| formula | symmetry | method | remark | magnetic moment [μB per formula unit] |
|---|---|---|---|---|
| CrCdCuF6 | P-31c | PBE+U | another spin order may be lower | 3.00 |
| WCu4O5 | I-4 | r2SCAN+rVV10 | - | 0.00 |
| NaTe2O6 | P1 | r2SCAN | - | 0.00 |
| BiCuCo | F-43m | optPBE-vdW | another spin order may be lower | 1.04 |
| Co3MnHf2 | R-3m | PBEsol | - | 2.55 |
| ZrCrAgSe4 | P2/m | HSEsol | another spin order may be lower | 3.00 |
| Mo2HfTe2O12 | P-421c | r2SCAN | - | 0.00 |
| ThLa3 | P63/mmc | r2SCAN+rVV10 | - | 0.00 |
| CaRhN | P42/mmc | r2SCAN | - | 0.00 |
| Cd2TaTi | P4/mmm | PBEsol | another spin order may be lower | 0.83 |
| WTaCN | Pmm2 | PBEsol | - | 0.00 |
| Ac2Ge3 | I-42d | r2SCAN | - | 0.00 |
| AlCr2ZrC2 | P63/mmc | PBEsol | another spin order may be lower | 2.15 |
| Zn2PF | I-42d | r2SCAN | - | 0.00 |
| GaSr2N | Cmcm | r2SCAN | - | 0.00 |
| WZn2Te2Cl4 | R3m | r2SCAN+rVV10 | - | 0.00 |